Br2 I1 Tl3 (Immm, #71) by r²SCAN+rVV10 -> average volume per atom 38.0 A^3/atom
Co8 Ta1 Ti3 (R3m, #160) by r2SCAN -> average volume per atom 12.5 A^3/atom
InGaSTe (P1) by SCAN+rVV10 -> average volume per atom 27.9 A^3/atom
Ag1 Ba1 O8 S2 (C2/m, #12) by r2SCAN -> average volume per atom 15.8 A^3/atom
F8 In1 Pd2 (C2/m, #12), +1% uniaxial strain along [010] by PBEsol -> average volume per atom 13.9 A^3/atom
Ag2HgSnTe4 (I-42m) by PET-OMAD-S (machine-learned potential) -> average volume per atom 33.0 A^3/atom
Ir1 Nb4 (I4/m, #87) by SOGGA11 -> average volume per atom 16.9 A^3/atom
K2Os3WO12 (Cm) by r2SCAN -> average volume per atom 14.7 A^3/atom